Simulation summary

Task: estimate the r2SCAN result for AlB4Mo2Ta in Pmmm, no. 47.
Answer: bulk modulus 274 GPa

Q: What does r2SCAN give for Cs2NaP3O9 in R3?
A: The bulk modulus is 24 GPa.

Q: What does r2SCAN+U give for AgF6NiSr in P2_1/c, no. 14?
A: The bulk modulus is 69 GPa.

Q: What does r2SCAN+rVV10 give for SnIr2S5 in P2/m?
A: The bulk modulus is 57 GPa.

Task: estimate the HSE06 result for AuNi2Y3 in P4/mmm, no. 123.
Answer: bulk modulus 87 GPa

Task: estimate the r2SCAN result for inverse perovskite AlCSc3.
Answer: bulk modulus 106 GPa

Q: What does r2SCAN give for FeAsP in Pmn21?
A: The bulk modulus is 167 GPa.

Task: estimate the r2SCAN result for ZrRuTe in F-43m.
Answer: bulk modulus 151 GPa

Q: What does r2SCAN+rVV10 give for BiP in C2/m?
A: The bulk modulus is 36 GPa.

Q: What does r2SCAN give for Fe2NiP2Ru in Pmc2_1, no. 26?
A: The bulk modulus is 219 GPa.

Q: What does r2SCAN give for CaHf2N3 in Immm, no. 71?
A: The bulk modulus is 161 GPa.

Q: What does r2SCAN+rVV10 give for AlCuSrTe3 in P2_1/m, no. 11?
A: The bulk modulus is 44 GPa.

Q: What does r2SCAN give for Mg4Se5Zn in Cmc2_1, no. 36?
A: The bulk modulus is 52 GPa.

Task: estimate the PBEsol result for MoPdNi2Ge2 in P4mm.
Answer: bulk modulus 203 GPa

Experimentally, Ti (P63/mmc) has a bulk modulus of 108.4 GPa (α).
Task: estimate the HSEsol result for α-Ti.
Answer: bulk modulus 133 GPa

Measurements on InSb (F-43m) find a bulk modulus of 46.2 GPa.
Q: What does r2SCAN give for wurtzite InSb in P6_3mc, no. 186?
A: The bulk modulus is 43 GPa.

Task: estimate the r2SCAN result for SSe2Y4Zn in P2/m, no. 10.
Answer: bulk modulus 75 GPa

Q: What does r2SCAN give for GeNTi6 in R-3m, no. 166?
A: The bulk modulus is 148 GPa.

Task: estimate the r2SCAN result for Ga12O17 in P-1, no. 2.
Answer: bulk modulus 168 GPa

Q: What does r2SCAN give for LaMg5Sr4 in P4/mmm, no. 123?
A: The bulk modulus is 22 GPa.

Q: What does HSE06 give for Al2GeMnO6 in R3, no. 146?
A: The bulk modulus is 222 GPa.

Task: estimate the r2SCAN+rVV10 result for C20H12CuN2O4 in C2/c, no. 15.
Answer: bulk modulus 24 GPa

Task: estimate the r2SCAN+rVV10 result for LaSb4Y3 in Cmmm, no. 65.
Answer: bulk modulus 63 GPa

Q: What does PBEsol give for CHfN3Ti3 in P4mm, no. 99?
A: The bulk modulus is 274 GPa.